Cs2Sb2B2O7 [P-3m1]
functional: r²SCAN
formation energy: -2.01 eV per atom